DFT results

We ran optB88-vdW on tetragonal SnPbS$_{2}$ (space group P4/mmm) and found that its unit cell volume is 103.6 Å³ and its number of atoms in the cell is 4.
We ran PBEsol on V2W (space group P-3m1) and found that its cell volume V (Z = 1) is 41.59 Å³.